Calculations on Ga5Rh6Y (space group Cmmm) with r²SCAN yield a ρλ figure of merit along the worst transport axis of 26.7 ×10⁻¹⁶ Ω m².

Calculations on Mo6NdS8 (space group R-3) with r²SCAN yield a ρλ figure of merit along the worst transport axis of 88.3 ×10⁻¹⁶ Ω m².

With r²SCAN, we obtain for As2CuLa (space group I4/mmm) a ρλ figure of merit along the worst transport axis of 439 ×10⁻¹⁶ Ω m².

With r²SCAN, we obtain for CeMgRhRu (space group Pmmm) a ρλ figure of merit along the worst transport axis of 14.8 ×10⁻¹⁶ Ω m².

With r²SCAN, we obtain for As4Ca2HfZr (space group P2/m) a ρλ figure of merit along the worst transport axis of 93.6 ×10⁻¹⁶ Ω m².

Calculations on In3La2Rh (space group Pmm2) with r²SCAN yield a ρλ figure of merit along the worst transport axis of 37.1 ×10⁻¹⁶ Ω m².

With r²SCAN, we obtain for Cu2Pd9Zn (space group P4/mmm) a ρλ figure of merit along the worst transport axis of 7.71 ×10⁻¹⁶ Ω m².

With r²SCAN, we obtain for Au3GaSn (space group C2/m) a ρλ figure of merit along the worst transport axis of 16.5 ×10⁻¹⁶ Ω m².